DFT results

Ruddlesden–Popper Ba<sub>3</sub>Sn<sub>2</sub>O<sub>7</sub> was studied in DFT-r2SCAN, where its conventional cell volume (Z = 2) equals 371.0 Å³.
Within DFT-r2SCAN, calcite-type manganese(II) carbonate is found to have a conventional cell volume (hexagonal axes) of 306.3 Å³, a number of atoms in the cell of 30 and a volume per atom of 10.21 Å³.
Within DFT-PBEsol, Cu<sub>3</sub>AsSe<sub>4</sub> (P-43m, #215) is found to have a conventional cell volume (Z = 1) of 168.0 Å³ and a volume per atom of 21.00 Å³.
Within DFT-r2SCAN, Sc<sub>6</sub>FeSe<sub>2</sub> (P-62m, #189) is found to have a conventional cell volume of 176.2 Å³ and a number of formula units Z of 1.
Y<sub>5</sub>SbTe<sub>4</sub> (I4/mmm, #139) was studied in r2SCAN+rVV10, where its conventional cell volume equals 583.2 Å³ and its number of atoms in the cell equals 20.
Within DFT (LDA), CrTe<sub>2</sub> (Cmcm, #63) is found to have a conventional cell volume of 283.0 Å³ and a number of atoms in the cell of 12.
Within DFT-r2SCAN, Y<sub>2</sub>Rh<sub>5</sub>AgGe<sub>2</sub> (P4/mbm, #127) is found to have a conventional cell volume of 337.6 Å³ and a number of atoms in the cell of 20.
Y<sub>3</sub>GeC (Pm-3m, #221) was studied in DFT-r2SCAN, where its conventional cell volume (Z = 1) equals 111.2 Å³.
P<sub>4</sub>Te<sub>3</sub> (R-3m, #166) was studied in r2SCAN+D3(BJ), where its conventional cell volume (hexagonal axes) equals 935.2 Å³ and its number of atoms in the cell equals 42.
Ga7PBi6 (I-4m2) was studied in HISS, where its conventional cell volume (Z = 2) equals 823.7 Å³.
Zr<sub>3</sub>Ni<sub>4</sub>Zn<sub>2</sub> (C2/m, #12) was studied in DFT-HSE06, where its conventional cell volume (18 atoms) equals 276.0 Å³.
CsCaCl<sub>3</sub> (I4/mcm, #140) was studied in r2SCAN+rVV10, where its conventional cell volume equals 617.6 Å³ and its number of atoms in the cell equals 20.
Within Stillinger-Weber (force field), hexagonal CdSe is found to have a conventional cell volume (4 atoms) of 110.7 Å³.
LiO (P4<sub>2</sub>/mnm, #136) was studied in DFT-PBEsol, where its conventional cell volume equals 77.22 Å³, its number of atoms in the cell equals 8 and its volume per atom equals 9.653 Å³.
Within DFT-r2SCAN, GaAl<sub>4</sub>As<sub>4</sub>P (I-4m2, #119) is found to have a conventional cell volume of 446.8 Å³ and a number of atoms in the cell of 20.
Within EAM (force field), Ti<sub>3</sub>Al (Fmmm, #69) is found to have a conventional cell volume (Z = 4) of 284.6 Å³ and a volume per atom of 17.79 Å³.
β-Sb<sub>2</sub>Te<sub>3</sub> was studied in PET-OMAD-S+D3(BJ) (machine-learned potential), where its conventional cell volume (Z = 4) equals 567.2 Å³.
alpha-CdP<sub>2</sub> was studied in r2SCAN+rVV10, where its conventional cell volume equals 277.1 Å³ and its number of atoms in the cell equals 12.
SrGeO2(OH)2 (Cc) was studied in DFT-HSE06, where its conventional cell volume (32 atoms) equals 374.7 Å³.
CsRb3P2F10 (Pmm2) was studied in r2SCAN+D4, where its conventional cell volume equals 306.9 Å³, its number of formula units Z equals 1 and its volume per atom equals 19.18 Å³.
VNbC<sub>2</sub> (P-6m2, #187) was studied in PET-OMat-S (machine-learned potential), where its conventional cell volume (4 atoms) equals 41.86 Å³.
Within rigid-ion Morse (force field), normal spinel Mg<sub>2</sub>TiO<sub>4</sub> (Fd-3m, #227) is found to have a conventional cell volume of 605.4 Å³ and a number of atoms in the cell of 56.
Ba2BiCoO6 (P42/mnm) was studied in r2SCAN+U, where its conventional cell volume (Z = 2) equals 281.2 Å³.
Within DFT-PBE, Rb<sub>2</sub>NiCl<sub>6</sub> (Fm-3m, #225) is found to have a conventional cell volume of 1021 Å³, a number of atoms in the cell of 36 and a volume per atom of 28.35 Å³.